DFT results

K₂H₂Te in C2/c, #15 / r²SCAN+SOC (remark: doubtful) / hole effective mass (harmonic mean over directions): 2.051 m_0
ScAgHfSe4 in Imma / SCAN+rVV10 / hole effective mass (harmonic mean over directions): 0.300 m_0
scheelite-type VYO₄ / GGA-PBEsol / hole effective mass (harmonic mean over directions): 2.088 m_0
Al₂ZnSe₄ in R3̄m, #166 / rev-vdW-DF2 / hole effective mass (harmonic mean over directions): 0.668 m_0
ordered Ba₀.₇₅Ca₀.₂₅S in Cmmm, #65 / r2SCAN meta-GGA / hole effective mass (harmonic mean over directions): 0.596 m_0 / Voigt–Reuss–Hill shear modulus: 27.98 GPa / E_Hill: 70.15 GPa / VRH Poisson's ratio: 0.254 / v_L (polycrystal): 4.645 km/s / v_t (polycrystal): 2.668 km/s
HfSrF₆ in R3̄m, #166 / r2SCAN meta-GGA (remark: doubtful) / hole effective mass (harmonic mean over directions): 2.931 m_0
H2Sn2SOI2 in Cm / r²SCAN+rVV10 / hole effective mass (harmonic mean over directions): 0.962 m_0
Ba2SrHgO4 in P2/m / GGA-PBEsol (remark: doubtful) / hole effective mass (harmonic mean over directions): 0.913 m_0
C₂₂H₁₂N₂O₂S in P1̄, #2, under 0.5 GPa / AK13 (remark: doubtful) / hole effective mass (harmonic mean over directions): 8.570 m_0
GaAlIn₂Te₄ in C2, #5 / AM05 / hole effective mass (harmonic mean over directions): 0.335 m_0
Al₅PAs₃Sb in Imm2, #44 / AK13 (remark: doubtful) / hole effective mass (harmonic mean over directions): 0.403 m_0
RbCsS in P4₂/mmc, #131 / GGA-PBEsol / hole effective mass (harmonic mean over directions): 1.885 m_0 / Voigt–Reuss–Hill shear modulus: 6.46 GPa / E_Hill: 17.14 GPa / elastic stiffness c11: 25.14 GPa / elastic stiffness c12: 14.14 GPa
ordered GaSe₀.₇₅S₀.₂₅ in P6₃mc, #186 / r²SCAN+D3(BJ) / hole effective mass (harmonic mean over directions): 0.367 m_0
CoZrLiSi in F4̄3m, #216, in the unit cell of LiZrIrSi / GGA-PBEsol / hole effective mass (harmonic mean over directions): 1.297 m_0 / Voigt–Reuss–Hill shear modulus: 56.79 GPa / E_Hill: 140.4 GPa / elastic stiffness c11: 160.2 GPa / elastic stiffness c12: 53.12 GPa
Sn₃GeS₄Se₄ in Pm, #6 / rVV10 (remark: doubtful: the gap is so narrow that the bands may be inverted) / hole effective mass (harmonic mean over directions): 0.694 m_0
ZnCdGeSe₄ in I4̄, #82 / TPSS (remark: doubtful) / hole effective mass (harmonic mean over directions): 0.323 m_0
Sc₂Te₃ in P2₁/m, #11 / r2SCAN meta-GGA / hole effective mass (harmonic mean over directions): 0.244 m_0
LaMgNO in Pmc2₁, #26 / BEEF-vdW (remark: doubtful) / hole effective mass (harmonic mean over directions): 1.192 m_0
hexachlorobenzene (C₆Cl₆) / r²SCAN+D3(BJ) (remark: doubtful) / hole effective mass (harmonic mean over directions): 1.871 m_0
Ga2Se2Te in I41md / MS-PBEl (remark: doubtful) / hole effective mass (harmonic mean over directions): 0.535 m_0
RhLiNa₂Cl₆ in R3, #146 / vdW-DF (remark: doubtful) / hole effective mass (harmonic mean over directions): 4.180 m_0
Cd2HfSnO6 in R3 / r2SCAN meta-GGA (remark: doubtful: two programs disagree under PBEsol) / hole effective mass (harmonic mean over directions): 2.506 m_0
K3BAsP in Cc / WC / hole effective mass (harmonic mean over directions): 1.078 m_0 / mixing energy relative to K₃BP₂ and K₃BAs₂ in the C2/c structure: -0.228 meV/atom
PdCaH₆ in R3̄m, #166 / LDA (VWN) / hole effective mass (harmonic mean over directions): 0.336 m_0